DFT results

1. TlPdCl6 in C2/m, #12: HSE06 size of the largest magnetic moment inside any palladium atomic sphere 0.52 μB